First-principles data

Compound  Symmetry  Functional  Remark  Result
tetragonal TmBi2O4Cl  P4/mmm, tetragonal  r²SCAN  -  number of electrons in occupied 2p states per O atom 5.0; oxygen 2p band centre (filled states only, valence band top at zero) -2.38 eV; number of electrons in occupied 3p states per Cl atom 5.6; chlorine 3p band centre (filled states only, valence band top at zero) -2.08 eV
(1 0 0) tetragonal LiGa2SbTe2 surface  I-4m2, tetragonal  r²SCAN+rVV10  -  E_surf 0.54 J m-2
rhombohedral Mg3Hf5O13  R-3, rhombohedral  HSE  -  calculated bandgap energy 5.38 eV
(10-11) trigonal TbAl2Ge2 surface  P-3m1, trigonal  r²SCAN  -  E_surf 0.78 J m-2
tetragonal Fe2MnGa  I4/mmm, tetragonal  r²SCAN  -  ρλ figure of merit along the worst transport axis 28.4 ×10⁻¹⁶ Ω m²
amorphous Si13C63N6H18 (2.643 g/cc)  -  r²SCAN+rVV10  a learned potential made the glass; the glass is under strong stress; this method failed its lab check; its conductivities tend to be low  κ at room temperature in the Allen-Feldman model 1.35 W/m-K; thermal diffusivity at room temperature 0.665 mm²/s
monoclinic RbYTe2O8  C2/c, monoclinic  r²SCAN  -  effective hole mass along a direction tilted 6° from the normal to the a–b plane 3.6 mₑ; hole band mass in a direction inclined at 6° to [100] 10 mₑ; effective hole mass parallel to b 18 mₑ
rhombohedral ordered HgTe0.5S0.5  R3m, rhombohedral  r²SCAN+rVV10  -  density of states at the Fermi level 0.044 per eV per atom